{"compound": "hafnium antimonide (Hf3Sb)", "space_group": "I-4, no. 82", "method": "r2SCAN+rVV10", "unit-cell volume [Å³]": 703.0, "number of formula units Z": 8}
{"compound": "CrAg8", "space_group": "I4/mmm", "method": "HSEsol", "unit cell volume [Å³]": 303.3, "number of formula units Z": 2}
{"compound": "iron cobalt nickel boride (Fe2CoNiB2)", "space_group": "Fmm2, no. 42", "method": "PET-OMat-S (machine-learned potential)", "cell volume V (24 atoms) [Å³]": 212.2, "volume per atom [Å³]": 8.841}
{"compound": "alpha-PbO", "space_group": "P4/nmm", "method": "PBE+D3(BJ)", "unit cell volume (Z = 2) [Å³]": 81.28}
{"compound": "intermetallic Cu4Au5Zn4", "space_group": "I4/m, no. 87", "method": "r²SCAN", "cell volume V [Å³]": 381.7, "number of atoms in the cell": 26}
{"compound": "La2Mn2I", "space_group": "P63/mmc", "method": "r²SCAN", "volume of the unit cell [Å³]": 292.7, "number of formula units Z": 2}
{"compound": "cesium chromium arsenide (CsCr2As2)", "space_group": "I4/mmm, no. 139", "method": "r²SCAN", "cell volume (Z = 2) [Å³]": 274.5}
{"compound": "LaScTa2S8", "space_group": "Cm", "method": "MACE-MPA-0 (machine-learned potential)", "unit cell volume (Z = 2) [Å³]": 582.6, "volume per atom [Å³]": 24.28}
{"compound": "titanium platinum silicide (TiPtSi)", "space_group": "Pnma, no. 62", "method": "r²SCAN", "volume of the conventional unit cell [Å³]": 177.0, "number of atoms in the cell": 12}
{"compound": "intermetallic TlAg3", "space_group": "Fm-3m, no. 225", "method": "PBE+D3(BJ)", "unit cell volume [Å³]": 302.7, "number of formula units Z": 4}
{"compound": "titanium vanadium carbide (Ti5VC6)", "space_group": "P-3m1, no. 164", "method": "r²SCAN", "unit cell volume (Z = 1) [Å³]": 118.9}
{"compound": "intermetallic LaVAl2", "space_group": "R-3m, no. 166", "method": "r²SCAN", "unit cell volume (hexagonal axes) [Å³]": 1517, "number of atoms in the cell": 72}
{"compound": "Li5PTe", "space_group": "P4/mmm", "method": "PET-OMat-S (machine-learned potential)", "unit cell volume [Å³]": 119.5, "number of formula units Z": 1}
{"compound": "β-PtO2", "space_group": "Pnnm", "method": "r2SCAN+U", "unit-cell volume (Z = 2) [Å³]": 64.32}
{"compound": "intermetallic VCu2Zn", "space_group": "P4/mmm, no. 123", "method": "r²SCAN", "cell volume (Z = 1) [Å³]": 49.49}
{"compound": "tin lead telluride (SnPb5Te6)", "space_group": "P-31m, no. 162", "method": "PBEsol", "unit cell volume [Å³]": 402.6, "number of atoms in the cell": 12}
{"compound": "strontium aluminum arsenide (SrAl2As2)", "space_group": "P63/mmc, no. 194", "method": "r²SCAN", "unit cell volume (10 atoms) [Å³]": 247.8, "volume per atom [Å³]": 24.78}
{"compound": "intermetallic CoGaAl2", "space_group": "Cm, no. 8", "method": "r²SCAN", "cell volume (Z = 8) [Å³]": 457.0}
{"compound": "cesium indium tin bromide (Cs2InSn2Br7)", "space_group": "I4/mmm, no. 139", "method": "r2SCAN+rVV10", "cell volume V [Å³]": 950.6, "number of formula units Z": 2, "volume per atom [Å³]": 39.61}
{"compound": "strontium silver fluoride (Sr5Ag2F12)", "space_group": "C2/m, no. 12", "method": "r²SCAN", "unit cell volume [Å³]": 639.2, "number of formula units Z": 2}
{"compound": "Zr2Ta2SiGe", "space_group": "Imma, no. 74", "method": "HISS", "cell volume (24 atoms) [Å³]": 437.1}
{"compound": "In5GaAs4Sb2", "space_group": "P3m1", "method": "PET-OMAD-S (machine-learned potential)", "unit cell volume (Z = 1) [Å³]": 352.7}
{"compound": "Na2CO3", "space_group": "C2/c", "method": "r²SCAN", "cell volume V [Å³]": 338.6, "number of atoms in the cell": 24}
{"compound": "B2 PtMn", "space_group": "Pm-3m", "method": "PBEsol", "remark": "not the ground state", "conventional cell volume (Z = 1) [Å³]": 29.09}